DFT results

r2SCAN run on Mg5Cu6Zn (Immm) finished: hyperbolic bandwidth = 0.00 eV, average interband ε₂ between 800 and 2500 nm = 27
r2SCAN run on Zn2In2Sn (P4/mbm) finished: hyperbolic bandwidth = 0.00 eV, average interband ε₂ between 800 and 2500 nm = 91
r2SCAN run on CaCuAu4Ga2 (R-3m) finished: hyperbolic bandwidth = 0.00 eV, average interband ε₂ between 800 and 2500 nm = 34
r2SCAN run on Au3SiBi (Pmn2_1) finished: hyperbolic bandwidth = 0.00 eV, average interband ε₂ between 800 and 2500 nm = 45
r2SCAN run on Zn6Al (P4/nbm) finished: hyperbolic bandwidth = 0.00 eV, average interband ε₂ between 800 and 2500 nm = 91
r2SCAN run on Ac3AgHg2 (Cmmm) finished: hyperbolic bandwidth = 0.00 eV, average interband ε₂ between 800 and 2500 nm = 33
r2SCAN run on La2Pd3AuGe4 (P-4m2) finished: hyperbolic bandwidth = 0.00 eV, average interband ε₂ between 800 and 2500 nm = 27
r2SCAN run on ordered Mg0.4Zn0.6 (Fdd2) finished: hyperbolic bandwidth = 0.00 eV, average interband ε₂ between 800 and 2500 nm = 89
r2SCAN run on CaAuGa2 (Cmcm) finished: hyperbolic bandwidth = 0.00 eV, average interband ε₂ between 800 and 2500 nm = 30
r2SCAN run on Sr4NiZn3 (Pmm2) finished: hyperbolic bandwidth = 0.00 eV, average interband ε₂ between 800 and 2500 nm = 32
r2SCAN+rVV10 run on CuNb2S4 (P3m1) finished: hyperbolic bandwidth = 0.29 eV, average interband ε₂ between 800 and 2500 nm = 2.6
r2SCAN run on AuGeSi (Pmm2) finished: hyperbolic bandwidth = 0.60 eV, average interband ε₂ between 800 and 2500 nm = 11
r2SCAN run on Co2NiRh5 (I4/mmm) finished: hyperbolic bandwidth = 0.00 eV, average interband ε₂ between 800 and 2500 nm = 71
r2SCAN run on La3MgAl2O9 (P-3m1) finished: hyperbolic bandwidth = 0.00 eV, average interband ε₂ between 800 and 2500 nm = 2.0
r2SCAN run on Ti3NbPd (C2/m) finished: hyperbolic bandwidth = 0.00 eV, average interband ε₂ between 800 and 2500 nm = 59
r2SCAN run on Ni2Bi3Te (C2/m) finished: hyperbolic bandwidth = 0.00 eV, average interband ε₂ between 800 and 2500 nm = 45